Computed values

| Formula | Symmetry | System | Method | Hole mobility at 300 K (mean over directions) [cm²/(V s)] | Hole mobility at 300 K (in the strained plane, on average) [cm²/(V s)] | measured |
|---|---|---|---|---|---|---|
| wurtzite BP | P63mc | -2.4% biaxial strain in the (11-20) plane | PBEsol on HSE06 bands + spin-orbit coupling | 3845 | 4268 | unstrained BP (zincblende, F-43m): hole mobility = 500 cm²/(V s) (300 K, heavy holes) |